Computed values

* NiCr3P4O16 [Pm, #6]: r²SCAN+U single-crystal elastic constant C46 0.8 GPa
* AlAgSeS [I2_12_12_1, #24]: r²SCAN single-crystal elastic constant C44 24.8 GPa, single-crystal elastic constant C55 12.9 GPa, single-crystal elastic constant C66 28.8 GPa
* Pd4Zr2HfAs4 [Pm, #6]: r²SCAN single-crystal elastic constant C44 56.2 GPa, single-crystal elastic constant C55 49.3 GPa, single-crystal elastic constant C66 72.1 GPa, single-crystal elastic constant C15 1.2 GPa, single-crystal elastic constant C25 1.7 GPa, single-crystal elastic constant C35 5.9 GPa
* C9H11NOS [P-1, #2]: r²SCAN+rVV10 single-crystal elastic constant C45 -0.6 GPa, single-crystal elastic constant C46 -0.3 GPa, single-crystal elastic constant C56 1.5 GPa
* Ca2AlSbO6 [P21/c]: r²SCAN single-crystal elastic constant C11 318 GPa, single-crystal elastic constant C12 109 GPa, single-crystal elastic constant C13 124 GPa, single-crystal elastic constant C22 314 GPa, single-crystal elastic constant C23 118 GPa, single-crystal elastic constant C33 309 GPa
* Ga2Ag4Y [Cmmm, #65]: r²SCAN single-crystal elastic constant C44 39.9 GPa, single-crystal elastic constant C55 37.6 GPa, single-crystal elastic constant C66 42.5 GPa
* TiGeSi [C2/c, #15]: r²SCAN single-crystal elastic constant C11 281 GPa, single-crystal elastic constant C12 26.4 GPa, single-crystal elastic constant C13 90.2 GPa, single-crystal elastic constant C22 276 GPa, single-crystal elastic constant C23 35.6 GPa, single-crystal elastic constant C33 373 GPa
* Ti3NiIr2ZnAl2 [Amm2]: r²SCAN single-crystal elastic constant C44 79.8 GPa, single-crystal elastic constant C55 87.9 GPa, single-crystal elastic constant C66 82.9 GPa
* CsLiSO3·2H2O [Cm]: r²SCAN single-crystal elastic constant C11 43.6 GPa, single-crystal elastic constant C12 11.6 GPa, single-crystal elastic constant C13 16.5 GPa, single-crystal elastic constant C22 70.8 GPa, single-crystal elastic constant C23 17.7 GPa, single-crystal elastic constant C33 39.0 GPa
* Zn8Au6Ge [R-3, #148]: r²SCAN single-crystal elastic constant C15 8.3 GPa
* Ga4Pt2Ba [Immm, #71]: r²SCAN single-crystal elastic constant C44 49.6 GPa, single-crystal elastic constant C55 29.4 GPa, single-crystal elastic constant C66 71.5 GPa
* Zn10Cu2Hf [Fmmm, #69]: r²SCAN single-crystal elastic constant C11 174 GPa, single-crystal elastic constant C12 76.8 GPa, single-crystal elastic constant C13 81.0 GPa, single-crystal elastic constant C22 197 GPa, single-crystal elastic constant C23 87.8 GPa, single-crystal elastic constant C33 186 GPa
* Rh2Ca2Ge [Fdd2, #43]: r²SCAN single-crystal elastic constant C11 113 GPa, single-crystal elastic constant C12 65.4 GPa, single-crystal elastic constant C13 51.0 GPa, single-crystal elastic constant C22 108 GPa, single-crystal elastic constant C23 52.8 GPa, single-crystal elastic constant C33 99.7 GPa
* ZnPdF6 [R-3]: r²SCAN single-crystal elastic constant C11 69.0 GPa, single-crystal elastic constant C12 7.2 GPa, single-crystal elastic constant C13 39.3 GPa, single-crystal elastic constant C33 101 GPa, single-crystal elastic constant C44 46.9 GPa, single-crystal elastic constant C14 -19.7 GPa
* MoWSc [Imma, #74]: r²SCAN single-crystal elastic constant C44 70.6 GPa, single-crystal elastic constant C55 67.9 GPa, single-crystal elastic constant C66 51.0 GPa
* Mo6Nb2Ti [P-1, #2]: r²SCAN single-crystal elastic constant C45 -12.1 GPa, single-crystal elastic constant C46 -18.3 GPa, single-crystal elastic constant C56 0.6 GPa
* V3MnS8 [P6_3mc, #186]: r²SCAN single-crystal elastic constant C11 118 GPa, single-crystal elastic constant C12 37.4 GPa, single-crystal elastic constant C13 31.8 GPa, single-crystal elastic constant C33 93.0 GPa, single-crystal elastic constant C44 35.4 GPa
* SiSeS [Ima2, #46]: r²SCAN+rVV10 single-crystal elastic constant C44 10.4 GPa, single-crystal elastic constant C55 5.6 GPa, single-crystal elastic constant C66 1.4 GPa
* spinel CuCo2Se4 [Fd-3m]: r²SCAN single-crystal elastic constant C11 157 GPa, single-crystal elastic constant C12 74.8 GPa, single-crystal elastic constant C44 36.3 GPa
* CuV2 [P2_1/m, #11]: r²SCAN single-crystal elastic constant C44 75.6 GPa, single-crystal elastic constant C55 62.6 GPa, single-crystal elastic constant C66 44.6 GPa, single-crystal elastic constant C15 -3.7 GPa, single-crystal elastic constant C25 8.3 GPa, single-crystal elastic constant C35 -8.9 GPa
* GaWHf [Pmmn, #59]: r²SCAN single-crystal elastic constant C44 87.3 GPa, single-crystal elastic constant C55 89.0 GPa, single-crystal elastic constant C66 183 GPa
* C9H12BIO5 [P-1]: r²SCAN+rVV10 single-crystal elastic constant C45 -1.2 GPa, single-crystal elastic constant C46 -2.7 GPa, single-crystal elastic constant C56 4.3 GPa
* Ba3Sb2O6 [P-1, #2]: r²SCAN single-crystal elastic constant C24 -6.1 GPa, single-crystal elastic constant C25 -1.8 GPa, single-crystal elastic constant C26 3.0 GPa, single-crystal elastic constant C34 -5.4 GPa, single-crystal elastic constant C35 -0.9 GPa, single-crystal elastic constant C36 1.0 GPa
* Hg2(H4TeO6)(H6TeO6)·2H2O [P-1, #2]: r²SCAN+rVV10 single-crystal elastic constant C11 35.6 GPa, single-crystal elastic constant C12 17.2 GPa, single-crystal elastic constant C13 17.5 GPa, single-crystal elastic constant C22 27.3 GPa, single-crystal elastic constant C23 15.6 GPa, single-crystal elastic constant C33 54.5 GPa
* Ga9Au2Y3 [Immm, #71]: r²SCAN single-crystal elastic constant C11 148 GPa, single-crystal elastic constant C12 72.5 GPa, single-crystal elastic constant C13 55.4 GPa, single-crystal elastic constant C22 122 GPa, single-crystal elastic constant C23 60.3 GPa, single-crystal elastic constant C33 165 GPa
* Ba2Mn(HPO4)2(H2PO4)2 [P21/c]: r²SCAN+U single-crystal elastic constant C46 -4.2 GPa
* Zr2ON2 [P1, #1]: r²SCAN single-crystal elastic constant C24 -0.1 GPa, single-crystal elastic constant C25 0.8 GPa, single-crystal elastic constant C26 -6.4 GPa, single-crystal elastic constant C34 -0.8 GPa, single-crystal elastic constant C35 -0.6 GPa, single-crystal elastic constant C36 5.7 GPa
* Zr3ZnIn [P21/m]: r²SCAN single-crystal elastic constant C46 21.1 GPa
* CaGa2I8 [C2/m]: r²SCAN+rVV10 (remark: elastically unstable) single-crystal elastic constant C44 -0.9 GPa, single-crystal elastic constant C55 3.9 GPa, single-crystal elastic constant C66 1.1 GPa, single-crystal elastic constant C15 1.1 GPa, single-crystal elastic constant C25 -0.2 GPa, single-crystal elastic constant C35 2.5 GPa
* KNaV4O9·2H2O [C2/c]: r²SCAN+U single-crystal elastic constant C44 23.7 GPa, single-crystal elastic constant C55 33.0 GPa, single-crystal elastic constant C66 10.5 GPa, single-crystal elastic constant C15 -18.0 GPa, single-crystal elastic constant C25 -0.9 GPa, single-crystal elastic constant C35 12.1 GPa
* RhSr8Si2O14 [C2, #5]: r²SCAN single-crystal elastic constant C44 32.1 GPa, single-crystal elastic constant C55 42.1 GPa, single-crystal elastic constant C66 55.8 GPa, single-crystal elastic constant C15 15.8 GPa, single-crystal elastic constant C25 9.3 GPa, single-crystal elastic constant C35 -12.6 GPa
* Ti4RuAg [P4/mmm]: r²SCAN single-crystal elastic constant C11 281 GPa, single-crystal elastic constant C12 67.9 GPa, single-crystal elastic constant C13 101 GPa, single-crystal elastic constant C33 182 GPa, single-crystal elastic constant C44 84.4 GPa, single-crystal elastic constant C66 57.7 GPa